First-principles data

r²SCAN gives the (100) surface of Na2TeO3 in P21/c (ending in O over Na2TeO) a γ_surf of 0.24 J/m^2.

r²SCAN gives monoclinic Ca3Zn2Sn4 in C2/m a product of resistivity and electron mean free path along the least favourable axis of 79.0 ×10⁻¹⁶ Ω m².

r²SCAN predicts that a (11-23) slab of rhombohedral Zr3O in R-3c (outermost layer half a plane of O, subsurface 3 Zr) has an electron work function of 3.68 eV.

r2SCAN with HSE06 band edges predicts that Mn on Ge's site in Ge(SeO3)2 in Pa-3 (remark: further charges may be stable) has a no. of unpaired e⁻ (charge 0) of 3, a no. of unpaired e⁻ (charge -1) of 4 and a no. of unpaired e⁻ (charge -2) of 5.

HSE predicts that orthorhombic Zr2Zn2Sn in Cmmm has a formation energy per atom of -0.42 eV per atom.

r2SCAN+rVV10 gives trigonal Cs2GdYTe4 in P-3m1 an abs(CQ) for Gd of 23.7 MHz, a Gd NQR frequency ν_NQR (highest line) of 11.9 MHz, a principal EFG component Vzz at the Y site of 0.45 ×10²¹ V/m² and a (Vxx − Vyy)/Vzz at the Y site of 0.00.

r²SCAN gives Cs2U2O7 in C2/m (at 300 K) a median phonon group velocity (heat-carrying modes, κ_max direction) of 1.7 km s⁻¹ and a median relaxation time of heat-carrying phonons along the highest-κ direction of 0.91 ps.

r²SCAN gives hexagonal Y3Mg3Pd2Pt in P-62m an imaginary part of the interband dielectric function at 0.5 eV of 95, an imaginary part of the interband dielectric function at 0.75 eV of 55, an imaginary part of the interband dielectric function at 1 eV of 38, an imaginary part of the interband dielectric function at 1.25 eV of 23, an imaginary part of the interband dielectric function at 1.5 eV of 18 and an imaginary part of the interband dielectric function at 2 eV of 14.

r²SCAN predicts that RaRuTeO6 in P312 has an average Bader charge of Ra of 1.75 e, an average Bader charge of Ru of 1.89 e, an average Bader charge of Te of 3.30 e and an average Bader charge of O of -1.16 e.

HSE gives triclinic ordered AgHgPSe3.5S0.5 in P1 (remark: doubtful: it includes the strain energy of another functional's geometry) a formation energy referenced to the Pc phases of AgHgPS4 and AgHgPSe4 of 2.234 meV per atom.

r2SCAN's bands fitted to HSE06's (with spin-orbit coupling) predicts that 2H-WTe2 in P63/mmc (temperature: 600, bands: hse06, carriers: electrons, doping: 19) has a HSE06+SOC band gap of the bands used of 0.99 eV.

r²SCAN predicts that tetragonal FeCrN2 in I-42d has a density of electronic states at εF of 0.28 per eV per atom.

HSE gives AlVO4 in P2/c a computed minimum vertical gap between the valence and conduction bands of 2.86 eV and a computed band gap including spin-orbit coupling of 2.80 eV.

r²SCAN gives trigonal Ni2InSe3 in P-3m1 a ⟨V_Bader⟩(Ni) of 11.9 Å³, a ⟨V_Bader⟩(In) of 20.4 Å³ and a ⟨V_Bader⟩(Se) of 23.3 Å³.

r²SCAN gives hexagonal La3Sc2Ge3 in P63/mcm a net magnetization of 0.34 μ_B/atom.

r²SCAN predicts that a (20-23) slab of hexagonal PaPt2Al in P63/mmc has a γ_surf of 1.78 J/m^2.

GGA-PBEsol gives neutral interstitial O in tetragonal Mg2YPd3 in P4/mmm (24-atom supercell, referenced to the pure elements) a formation energy of -3.97 eV.

r2SCAN+U predicts that rhombohedral CaMn2SnO6 in R3 has an energy above the hull (EAH) of 58 meV per atom, a density ρ of 5.21 g cm⁻³ and a formation energy with SOC of -2.259 eV per atom.

r2SCAN+D3(BJ) gives 2H-WSe2 in P63/mmc a lattice constant a of 3.299 Å, a unit-cell edge length c of 13.08 Å, a density ρ of 9.208 g cm⁻³, an average distance from each atom to its closest neighbor of 2.530 Å, a shortest Se nearest-neighbour distance of 2.530 Å and a maximum first-shell Se–neighbour separation r_max of 2.530 Å. As measured, it has a = 3.28, c = 12.98 Å (hexagonal) and a density of 9 g/cm³ (hexagonal).

r2SCAN+rVV10 gives monoclinic C7H7ClCuNO2 in P21/c a second-order elastic constant C46 of -6.1 GPa.

r²SCAN gives tetragonal Ca8PdPt5 in I-4 a minimum calcium–platinum bond distance d_min of 2.89 Å and a minimum calcium–palladium bond distance d_min of 2.91 Å.

r²SCAN gives largely disordered ScTc on amorphous ZrO2 with 7 O/nm² between them (remark: a learned potential made the glass) a Φm of the separated electrode of 3.361 eV.

r²SCAN gives a neutral Cu vacancy in monoclinic CuNb2O6 in P21/c (Cu-rich) a formation energy of 3.42 eV.

r²SCAN predicts that monoclinic BaGeS3 in P21/c has a V/N of 27.4 Å³ per atom.

r2SCAN+rVV10 gives ZnGaSb2 in I-42d a ⟨V_Bader⟩(Zn) of 18.9 Å³, a ⟨V_Bader⟩(Ga) of 20.9 Å³ and a ⟨V_Bader⟩(Sb) of 35.6 Å³.

HSE predicts that interstitial H in hexagonal Rb2S2 in P-62m (remark: further charges may be stable) has a (+/-) transition level above the valence band of 0.99 eV and a (+/-) transition level below the conduction band of 1.69 eV.

r2SCAN+rVV10 with HSE06 band edges predicts that cadmium telluride (110) [F-43m] covered by gallium arsenide (110) [F-43m] has a valence-band edge of GaAs above that of CdTe of 0.45 eV and a conduction-band edge of GaAs above that of CdTe of 0.46 eV. In experiments on the interface of GaAs with CdTe, the valence band offset is 0.08 eV (in size, (001) face, average, CdTe(001) on GaAs(001), photoemission) and the conduction band offset is 0.03 eV (in size, (001) face, average, CdTe(001) on GaAs(001), photoemission).

r2SCAN+U gives monoclinic Ce2Br5 in P21/m a number of 5d electrons per cerium atom in filled states of 1.6, a number of 4f electrons per cerium atom in filled states of 1.3, an occupied Ce 4f band center relative to the valence band maximum of -1.35 eV, a number of 4p electrons per bromine atom in filled states of 5.3 and an occupied Br 4p band center relative to the valence band maximum of -4.52 eV.

r²SCAN predicts that tetragonal TiPd9In2 in P4/mmm has a N_3d(EF) of Ti in states/(eV·Ti atom) of 0.62, a N_4d(EF) of Pd in states/(eV·Pd atom) of 0.49, a N_5s(EF) of In in states/(eV·In atom) of 0.15 and a N_5p(EF) of In in states/(eV·In atom) of 0.16.

PBEsol+D3(BJ) gives orthorhombic Ag2In2GaSn3 in C222 (+2% (100) biaxial strain, out-of-plane dimension fixed) a computed energy band gap of 0.00 eV.

r²SCAN gives orthorhombic Mg3RhGa2 in Immm (-1% [100] uniaxial strain) a frequency of the lowest Γ-point optical mode (negative values denote imaginary frequencies) of 79.33 1/cm.

r2SCAN+rVV10 with HSE06 band edges predicts that aluminum fluoride (10-14) [R-3c] covered by barium titanate (010) [Amm2] has a valence-band edge of BaTiO3 above that of AlF3 of 3.96 eV and a conduction-band edge of BaTiO3 above that of AlF3 of -3.27 eV.